crystal & symmetry & method & result \\
\hline
orthorhombic BeGe3O7 & Cmcm & r²SCAN & volume of the unit cell 429.4 Å³; number of atoms in the cell 44 \\
GeSn3C6 & R3m & rev-vdW-DF2 & conventional cell volume (hexagonal axes) 394.4 Å³; number of formula units Z 3 \\
monoclinic InLu3Te5 & P2_1/m & r2SCAN+rVV10 & volume of the conventional unit cell 591.8 Å³; number of atoms in the cell 18; volume per atom 32.88 Å³ \\
cubic SnPdSc & F-43m & mBEEF & unit cell volume (12 atoms) 257.5 Å³; volume per atom 21.46 Å³ \\
tetragonal RhSc2 & I4/mcm & r²SCAN & volume of the conventional unit cell 239.6 Å³; number of formula units Z 4; volume per atom 19.97 Å³ \\
monoclinic Sn4Ni3 & C2/m & r2SCAN+rVV10 & volume of the unit cell (Z = 2) 245.1 Å³ \\
Ti2Co21B6 & Fm-3m & r²SCAN & unit cell volume (116 atoms) 1128 Å³ \\
cubic Ti & Fm-3m & GGA-PBE & volume of the unit cell (4 atoms) 69.79 Å³; volume per atom 17.45 Å³ \\
rhombohedral CuRbF6 & R-3 & PET-MAD-S 1.6 (machine-learned potential) & volume of the conventional unit cell (hexagonal axes, Z = 3) 359.1 Å³; volume per atom 14.96 Å³ \\
trigonal W3K2O9 & P-3m1 & GGA-PBEsol & cell volume 175.9 Å³; number of formula units Z 1; volume per atom 12.56 Å³ \\
Ni & - & LDA & conventional cell volume (4 atoms) 40.10 Å³; volume per atom 10.02 Å³ \\
Ca3V4O13 & C2/c & r²SCAN & cell volume 1146 Å³; number of atoms in the cell 80; volume per atom 14.33 Å³ \\
fergusonite NbGdO4 & - & r²SCAN & unit cell volume (24 atoms) 304.8 Å³ \\
ZrP2S6 & Fdd2 & MACE-MPA-0 (machine-learned potential) & unit cell volume (Z = 8) 2048 Å³; volume per atom 28.45 Å³ \\
trigonal AgPtRu2 & P3m1 & GGA-PBEsol & volume of the unit cell 174.1 Å³; number of atoms in the cell 12 \\
cubic AlCuSc2 & Fm-3m & r²SCAN & cell volume V (Z = 4) 295.4 Å³ \\
trigonal SnPt3Sc2 & P-3m1 & GGA-PBEsol & volume of the conventional unit cell (12 atoms) 209.4 Å³ \\
triclinic NiLi2F4 & P1 & HSE & unit cell volume (35 atoms) 358.4 Å³ \\
NaAlO2 & I-42d & r²SCAN & unit-cell volume (16 atoms) 193.9 Å³ \\
monoclinic Nb3TaP4O4 & Cm & r²SCAN & volume of the conventional unit cell 459.3 Å³; number of formula units Z 2 \\
Ir4CuAl3 & Fmmm & GGA-PBEsol & conventional cell volume (Z = 4) 422.0 Å³ \\
trigonal Hf4Si2CN & P-3m1 & r2SCAN-L & unit cell volume (Z = 1) 120.9 Å³ \\
orthorhombic Ga5As4Bi & Imm2 & GFN1-xTB (tight binding) & unit-cell volume (20 atoms) 530.5 Å³; volume per atom 26.53 Å³ \\
R8 Si & R-3 & r²SCAN & unit cell volume (hexagonal axes) 435.4 Å³; number of atoms in the cell 24; volume per atom 18.14 Å³ \\
tetragonal ordered W2.5Mo0.5Ni & P-4m2 & GGA-PBEsol & cell volume V 115.0 Å³; number of atoms in the cell 8 \\
tetragonal Ta2Ag2BaO7 & I4/mmm & r²SCAN & unit-cell volume (24 atoms) 340.1 Å³; volume per atom 14.17 Å³ \\
KBiZr2Se6 & P4/mmm & MACE-MPA-0 (machine-learned potential) & volume of the unit cell 286.7 Å³; number of atoms in the cell 10 \\
full-Heusler SnMnNi2 & - & GGA-PBE & unit-cell volume 222.5 Å³; number of atoms in the cell 16 \\
Bi3SbS3Te3 & Pm & r2SCAN+D3(BJ)-ATM & unit-cell volume (Z = 1) 302.9 Å³; volume per atom 30.29 Å³ \\
monoclinic AuCsF3 & C2/m & r²SCAN & unit cell volume (20 atoms) 417.4 Å³ \\
rhombohedral SnCaTe2 & R-3m & r²SCAN & conventional cell volume (hexagonal axes) 395.0 Å³; number of atoms in the cell 12; volume per atom 32.92 Å³ \\
hexagonal Mn4OF6 & P6_3mc & r2SCAN+U & unit cell volume 256.1 Å³; number of atoms in the cell 22 \\